## La2GaSiBr2 in P3m1, #156
r2SCAN+rVV10 results
NN Ga–Si separation: 2.44 Å
NN La–Br separation: 3.07 Å